Calculated properties

Calculations on intermetallic FeCoNi (C2/m, #12) with DFT-LDA yield a unit-cell volume of 120.0 Å³ and a number of atoms in the cell of 12.

Calculations on Mn4AsBr5 (C2, #5) with r²SCAN+U+rVV10 yield a unit-cell volume (20 atoms) of 588.6 Å³.

Calculations on GaAl4P4As (R3m) with DFT-LDA yield a unit cell volume (hexagonal axes) of 612.0 Å³ and a number of atoms in the cell of 30.

With r²SCAN+rVV10, we obtain for CaSnTe2 (R-3m) a unit cell volume (hexagonal axes) of 389.9 Å³, a number of formula units Z of 3 and a volume per atom of 32.49 Å³.